First-principles data

| Formula | Space group | Functional | E$_f$ [eV atom⁻¹] |
|---|---|---|---|
| KGaTi2O6 | C2/c | r²SCAN | -2.81 |
| trigonal TiV$_5$Al$_2$C$_4$ | P3m1 | r2SCAN+rVV10 | -0.69 |
| monoclinic Cs$_3$GaO$_3$ | P2$_1$/c | r²SCAN | -1.71 |
| hexagonal Zr$_3$PbC$_2$ | P6$_3$/mmc | r²SCAN | -0.90 |